| Formula | Space group | Theory | Result |
|---|---|---|---|
| orthorhombic GeS | Pnma, #62 | rVV10 | cell volume V (8 atoms) 177.7 Å³ |
| Pb$_2$SbNbO$_6$ | Amm2, #38 | DFT-PBE | cell volume V (20 atoms) 379.4 Å³; volume per atom 18.97 Å³ |
| Mg3Zn3GeO8 | C2/m | SevenNet-l3i5 (machine-learned potential) | cell volume V (Z = 2) 315.7 Å³ |
| Be$_3$HgS$_2$Se$_2$ | Fmm2, #42 | DFT-PBEsol | cell volume V 571.2 Å³; number of atoms in the cell 32 |
| ScNiF$_6$ | R-3, #148 | DFT-HSE06 | cell volume V (hexagonal axes) 338.6 Å³; number of formula units Z 3 |
| IrCuC$_4$ | Cmmm, #65 | HISS | cell volume V (12 atoms) 127.5 Å³ |
| DyHCl$_2$ | P6$_3$/mmc, #194 | rev-vdW-DF2 | cell volume V 154.9 Å³; number of atoms in the cell 8 |
| TaN | P63mc | DFT-r2SCAN | cell volume V (Z = 2) 51.79 Å³; volume per atom 12.95 Å³ |
| Cs$_2$AgBr$_4$ | I4/mmm, #139 | vdW-DF3-opt2 | cell volume V 505.8 Å³; number of atoms in the cell 14; volume per atom 36.13 Å³ |
| TaNb$_3$C$_4$ | Cmmm, #65 | DFT-r2SCAN | cell volume V 179.5 Å³; number of formula units Z 2 |
| Ag$_4$Cu | I4/m, #87 | MEAM (force field) | cell volume V 157.5 Å³; number of atoms in the cell 10; volume per atom 15.75 Å³ |
| SnGe3S4 | C2/m | PET-OMat-S (machine-learned potential) | cell volume V 344.8 Å³; number of atoms in the cell 16 |
| Y$_2$ScGaN$_4$ | R3m, #160 | PET-OMAD-S (machine-learned potential) | cell volume V (hexagonal axes) 293.7 Å³; number of formula units Z 3; volume per atom 12.24 Å³ |
| BeB$_{12}$H$_{12}$ | P6$_2$, #171 | DFT-r2SCAN | cell volume V (Z = 3) 646.5 Å³ |
| LiAg2In4 | P4/mmm | DFT-r2SCAN | cell volume V 150.9 Å³; number of formula units Z 1 |
| Mo$_2$NiCuAl$_4$ | Amm2, #38 | DFT-PBEsol | cell volume V (16 atoms) 217.6 Å³; volume per atom 13.60 Å³ |